Computed values

| crystal | space group | case | theory | remark | result |
|---|---|---|---|---|---|
| cubic Ba1 O3 Sb1 | Fm3̄m | - | r²SCAN | - | incompressibility 137 GPa |
| triclinic CuTiF₆ (copper(II) hexafluorotitanate) | P1̄ | 300 K | r²SCAN | - | median free path ℓ of the phonons that carry heat 6.4 nm; thermal-conductivity-weighted median phonon group velocity 2.6 km s⁻¹; median relaxation time of heat-carrying phonons 2.4 ps |
| Ti3Cr2C2N3 | R-3m | neutral C vacancy, 40-atom cell | HSE06 | - | net spin magnetization integrated over the cell 18.02 Bohr magnetons; maximum site-projected spin moment 2.505 Bohr magnetons |
| tetragonal Co1 Ir5 | P4/mmm | - | LDA | - | net magnetic moment μ 0.20 Bohr magnetons per atom |
| rhombohedral Al1 Ba2 Nb1 S6 | R3̄m | - | r²SCAN | has imaginary modes | most negative phonon frequency -62 cm-1; ω_max 439 cm-1 |
| cubic Bi4 Th3 | I4̄3d | - | r2SCAN and r2SCAN+rVV10 | - | high-frequency dielectric constant 29.1; ε_ion 9.47; refractive index n 5.40; Δn 0.000; reflectance R (hν < Eg) 0.472; electronic contribution to the polarizability 47.9 Å³ per formula unit |
| monoclinic C₉H₁₆BNS | Cc | - | r2SCAN+rVV10 | - | electric field gradient (EFG) Vzz at boron nuclei -1.71 ×10²¹ V/m²; EFG asymmetry parameter η at the B site 0.76; magnitude of the B quadrupole coupling constant 1.68 MHz; highest pure quadrupole resonance frequency of boron 0.917 MHz; electric field gradient (EFG) Vzz at nitrogen nuclei -4.57 ×10²¹ V/m²; EFG asymmetry parameter η at the N site 0.03 |
| orthorhombic Ba1 Gd2 O5 Zn1 | Pnma | - | r2SCAN+rVV10 | - | enthalpy of formation -3.16 eV per atom |
| tetragonal Cl16 Li31 Mn1 O7 P1 | P4mm | - | r²SCAN | - | theoretical density 2.05 g/cm^3; E_hull (compound itself excluded from the hull) 96 meV/atom; atomization energy per atom 3.59 eV per atom |
| triclinic B2 O6 Sr1 V1 | P1̄ | - | r2SCAN+U | - | distance to the convex hull 47 meV/atom; theoretical density 3.83 g/cm^3 |
| tetragonal As2 O1 Sr4 | I4/mmm | N atom occupying an O lattice site, at the defect's most favorable μ limit | r2SCAN+rVV10 with HSE06 band edges | further charges may be stable | E_form (EF at midgap) 0.30 eV |
| Sr2Nb2O7 | Cmcm | electrons | HSE06 + SOC | - | thermoelectric power (TEP) at 900 K with doping of 1e+18 per cubic centimetre -638 μV/K; thermoelectric power (TEP) at 900 K with doping of 1e+19 per cubic centimetre -441 μV/K; thermoelectric power (TEP) at 900 K with doping of 1e+20 per cubic centimetre -251 μV/K; thermoelectric power (TEP) at 900 K with doping of 1e+21 per cubic centimetre -115 μV/K |
| Sr2Sb2O2S3 | C2/m | - | HSE06 + SOC | - | intrinsic Seebeck coefficient at 900 K with DOS scattering 138 μV/K |
| orthorhombic Al4 Zn1 Zr1 | Cmmm | - | r²SCAN | - | magnitude of the Zn quadrupole coupling constant 16.5 MHz; highest pure quadrupole resonance frequency of zinc 4.94 MHz |
| monoclinic Au1 Y2 Zn1 | Pm | - | r²SCAN | - | energy width ΔE of the hyperbolic window 0.00 eV; average imaginary part of the interband relative permittivity (800–2500 nm) 39 |
| tetragonal As4 Cd2 Ge1 Sn1 | I4̄ | 600 K | r2SCAN+rVV10 | - | lattice thermal conductivity along the a axis 3.0 W/m-K; b-axis lattice thermal conductivity 3.0 W/m-K; c-axis lattice thermal conductivity 2.9 W/m-K |
| trigonal F6 Hg1 Na1 Rb1 | P312 | - | r²SCAN | - | electron density-of-states effective mass 12 mₑ; NC (300 K) 9.9e+20 cm^-3; energy separation to the next conduction band of the same spin 0.00 eV; exchange splitting between the conduction band minima of the two spin channels 4.30 eV; mh* 33 mₑ; valence-band density-of-states effective mass 18 mₑ |
| monoclinic Cl5 Rh1 Sr5 | C2/m | - | r2SCAN+rVV10 | - | Sr–Rh nearest-neighbor distance 2.75 Å; Sr–Cl nearest-neighbor distance 3.00 Å |
| AgMg2GaO4 | I-42m | +1.12% shear strain between [001] and [100] | HSE06 | - | min. optical phonon freq. at Γ (imag. as negative) 90.59 cm-1 |
| tetragonal ordered K₀.₅Na₁.₅Te | P4̄m2 | using the KNa₃Se₂ cell parameters | DSH | - | calculated Eg^dir 4.191 eV |
| rhombohedral Al2 As5 B2 In1 | R3m | - | r²SCAN | - | unit-cell parameter a 3.819 Å; lattice parameter c 48.08 Å; theoretical density 4.635 g/cm^3; nearest-neighbor distance averaged over all atoms 2.262 Å; shortest As nearest-neighbour distance 2.074 Å; maximum distance from As to its first-shell neighbors 2.525 Å |
| Rb3PaSn2Te6 | C2/m | - | r2SCAN+rVV10 | - | distance to the convex hull 0.0 meV/atom; atomization energy per atom 3.55 eV per atom; theoretical density 5.43 g/cm^3; ΔEf with SOC -0.941 eV per atom |
| monoclinic Cr1 F6 Ga1 In1 | C2 | - | HSE06 | - | calculated largest gap near EF 3.583 eV; calculated E_LUMO − E_HOMO 3.583 eV; maximum site-projected spin moment 3.362 Bohr magnetons |
| trigonal ordered Ti₁.₅Hf₁.₅C₂ | P3m1 | using the Ti₃V₃C₄ cell parameters | HSE06 | - | calculated Eg 0.00 eV |